DFT results

rhombohedral ordered Hf0.5Zr0.5Mn2 (R3m, #160) / r2SCAN / energy above hull: 41 meV/atom / cohesive energy: 4.30 eV/atom / states at Fermi level: 0.76 per eV per atom / unenhanced Sommerfeld coefficient: 5.34 mJ/(mol K²) / density: 8.41 g/cm³ / formation energy with spin-orbit coupling: -0.143 eV/atom
FeAl (Pm-3m), +1.6% biaxial strain in the (111) plane / PBEsol+DMFT / electronic heat capacity coefficient γ: 11.796 mJ/(mol K²)